PBEsol run on GaBAs2 in P3m1, No. 156, +2.4% biaxial strain in the (0001) plane finished: lowest optical phonon at the zone centre (negative if imaginary) = 76.29 cm⁻¹
r2SCAN run on Ca2Ga3Al in Cm, No. 8 finished: lowest optical phonon at the zone centre (negative if imaginary) = 103.9 cm⁻¹
r2SCAN run on BaPbF6 in R-3m, No. 166 finished: lowest optical phonon at the zone centre (negative if imaginary) = -63.72 cm⁻¹
PBEsol run on TaW5 in Cmmm, No. 65, -1.2% uniaxial strain along [001] finished: lowest optical phonon at the zone centre (negative if imaginary) = 152.9 cm⁻¹